[DFT-r2SCAN] (001) Mo4TaTi surface [No. 123]: E_surf = 2.86 J m⁻²
[DFT-r2SCAN] (10-11) hexagonal ε-NNb surface: E_surf = 1.54 J m⁻²
[DFT-r2SCAN] (001) LaO11Sr2Ta3 surface [No. 71]: E_surf = 0.58 J m⁻²
[DFT-r2SCAN] (001) Al3BaOs3PtZr surface [No. 59]: E_surf = 0.21 J m⁻²
[TM] (010) Pd5Pt surface [No. 12], 8.2 Å thick (remark: doubtful: it includes the strain energy of another functional's geometry): E_surf = 2.20 J m⁻²
[HISS] (110) AlIrMnNb surface [No. 216], 10.7 Å thick (remark: doubtful: it includes the strain energy of another functional's geometry): E_surf = 1.67 J m⁻²
[DFT-r2SCAN] (0001) Al3As9Be3Dy4 surface [No. 164]: E_surf = 0.75 J m⁻²
[DFT-r2SCAN] (210) InTi2V surface [No. 225]: E_surf = 1.76 J m⁻²
[WC] (110) CMo2N3Nb2 surface [No. 10], 12.7 Å thick (remark: doubtful: it includes the strain energy of another functional's geometry): E_surf = 2.74 J m⁻²
[r2SCAN+rVV10] (010) ordered BeGe0.5Si0.5N2 surface [No. 7]: E_surf = 2.52 J m⁻²
[DFT-r2SCAN] (210) F6Mg2Pd surface [No. 136] (remark: may be polar): E_surf = 0.81 J m⁻²
[optPBE-vdW] Ta3Mo [Pmma], (100) surface, 9.2 Å film (remark: doubtful: it includes the strain energy of another functional's geometry): E_surf = 2.56 J m⁻²
[DFT-r2SCAN] Ca15Hf2Ti13Tc2O48 [P1], (011) surface: E_surf = 1.31 J m⁻²
[DFT-r2SCAN] (201) B2V3 surface [No. 127]: E_surf = 3.49 J m⁻²
[DFT-r2SCAN] (11-23) Ac3AsS3 surface [No. 161]: E_surf = 0.86 J m⁻²
[DFT-r2SCAN] (100) FeNi2Se4 surface [No. 12], Ni-terminated, with Se beneath: E_surf = 0.41 J m⁻²
[DFT-r2SCAN] BaPt2As2 [I4/mmm], (116) surface: E_surf = 0.72 J m⁻²
[DFT-r2SCAN] (110) CoGa2Mn surface [No. 123]: E_surf = 1.41 J m⁻²
[DFT-PBEsol] (101) Hf2Sn surface [No. 140], 12.9 Å thick: E_surf = 1.65 J m⁻²
[r2SCAN+rVV10] (710) AsB5P4 surface [No. 20]: E_surf = 2.34 J m⁻²
[DFT-r2SCAN] (001) monoclinic LaO4Ta surface: E_surf = 1.01 J m⁻²
[DFT-r2SCAN] (112) kesterite Cu2S4SiZn surface [No. 82]: E_surf = 0.65 J m⁻²
[DFT-r2SCAN] (112) chalcopyrite As2BeSn surface (remark: may be polar): E_surf = 0.88 J m⁻²
[SevenNet-0 (machine-learned potential)] (110) Lu2O7Zr2 surface [No. 12], 10.9 Å thick: E_surf = 1.10 J m⁻²
[DFT-r2SCAN] (100) CSi4Sn surface [No. 44], 5.4 Å thick: E_surf = 1.01 J m⁻²
[r2SCAN+rVV10] (110) As2PdSe5Tl2 surface [No. 15] (remark: perhaps lowered by a distortion): E_surf = 0.22 J m⁻²
[DFT-r2SCAN] (001) Al11NO15 surface [No. 1] (remark: may be polar): E_surf = 1.72 J m⁻²
[DFT-r2SCAN] (111) Al3CTi3 surface [No. 227]: E_surf = 1.64 J m⁻²
[DFT-r2SCAN] (101) AgGaMg2S4 surface [No. 121], terminated by a half layer of Ag, with S beneath: E_surf = 0.66 J m⁻²
[DFT-r2SCAN] Fe3Ga4 [C2/m], (11-1) surface, ending in half a plane of Fe over FeGa: E_surf = 1.45 J m⁻²
[r2SCAN+rVV10] (11-1) As2InSe6 surface [No. 15], Se-terminated, with Se and AsSe2 beneath: E_surf = 0.16 J m⁻²
[DFT-PBEsol] Po2Te3 [P3121], (10-11) surface: E_surf = 0.27 J m⁻²